Calculated properties

According to PBEsol+SOC, sudburyite (PdSb) has a free-carrier plasma frequency of 6.6 eV, an rms Fermi velocity of 0.86 ×10⁶ m/s, a ħω_ln of 9.1 meV, a coupling-weighted RMS phonon energy of 12 meV, an electron-phonon coupling constant λ times mean square phonon energy of 69 meV² and a λ-weighted median phonon energy of 8.0 meV.

According to DFT-r2SCAN, FeNbP [Pnma] has a free-carrier plasma frequency of 1.8 eV, an rms Fermi velocity of 0.25 ×10⁶ m/s, a ħω_ln of 27 meV, a coupling-weighted RMS phonon energy of 32 meV, an electron-phonon coupling constant λ times mean square phonon energy of 140 meV² and a λ-weighted median phonon energy of 27 meV.

According to PBEsol+SOC, Cd2Au4Sr [I4/mmm] has a Drude plasma frequency in the a direction of 5.0 eV and a Drude plasma energy ħω_p in the c direction of 4.5 eV.

At the DFT-r2SCAN level, InAuNd [P-62m] shows a Drude plasma frequency in the a direction of 2.1 eV and a Drude plasma energy ħω_p in the c direction of 4.6 eV.